| compound | symmetry | theory | result |
|---|---|---|---|
| rhombohedral LaH$_{2}$I | R$\bar{3}$m, No. 166 | PET-MAD-S 1.6+D3(BJ) (machine-learned potential) | conventional cell volume (hexagonal axes) 497.5 Å³; number of formula units Z 6 |
| tetragonal SnZrO$_{3}$ | P4mm, No. 99 | r²SCAN | conventional cell volume 72.40 Å³; number of formula units Z 1 |
| cubic Sc$_{2}$O$_{3}$ | Ia$\bar{3}$, No. 206 | LDA | conventional cell volume (80 atoms) 911.2 Å³; volume per atom 11.39 Å³ |
| WC-type VC | - | LDA | conventional cell volume 17.62 Å³; number of atoms in the cell 2 |
| HfTiO4 | C2 | r²SCAN | conventional cell volume 458.3 Å³; number of atoms in the cell 36 |
| MgAl2O4 | Imma | r²SCAN | conventional cell volume (28 atoms) 259.6 Å³ |
| tetragonal Pb$_{3}$Zr$_{2}$Se$_{7}$ | I4/mmm, No. 139 | PBEsol | conventional cell volume 661.5 Å³; number of atoms in the cell 24 |
| rhombohedral NaYbS$_{2}$ | R$\bar{3}$m, No. 166 | rev-vdW-DF2 | conventional cell volume (hexagonal axes) 262.7 Å³; number of formula units Z 3 |
| rock-salt GeTe | - | RPBE | conventional cell volume 221.7 Å³; number of atoms in the cell 8 |
| orthorhombic Ba$_{4}$HfZrO$_{8}$ | Cmmm, No. 65 | r²SCAN | conventional cell volume 469.7 Å³; number of atoms in the cell 28 |
| orthorhombic CaMnOS | Cmc2$_{1}$, No. 36 | r²SCAN | conventional cell volume 289.6 Å³; number of atoms in the cell 16; volume per atom 18.10 Å³ |
| orthorhombic MnFe$_{2}$Au | Pmma, No. 51 | r²SCAN | conventional cell volume (8 atoms) 113.8 Å³ |
| Y4SeO2 | R-3m | r²SCAN | conventional cell volume (hexagonal axes, Z = 3) 411.7 Å³ |
| CsAsN2 | Fd-3m | LDA | conventional cell volume (32 atoms) 528.1 Å³ |
| tetragonal Zr$_{4}$TiRh$_{5}$ | P4/mmm, No. 123 | r²SCAN | conventional cell volume 170.1 Å³; number of formula units Z 1; volume per atom 17.01 Å³ |
| ZnHf2O5 | Cmcm | r²SCAN | conventional cell volume (Z = 4) 427.5 Å³; volume per atom 13.36 Å³ |